| Formula | Space group | Method | net magnetic moment μ [Bohr magnetons per atom] |
|---|---|---|---|
| Ba3MoO6 | Fm-3m | DFT-r2SCAN | 0.00 |